Formula; Symmetry; Functional; Result
Rb2TiF6; P63mc; DFT (r2SCAN); "unit cell volume (Z = 2) 299.7 Å³; volume per atom 16.65 Å³"
La2Se3; P-3m1; PW91; "unit cell volume 154.1 Å³; number of atoms in the cell 5; volume per atom 30.81 Å³"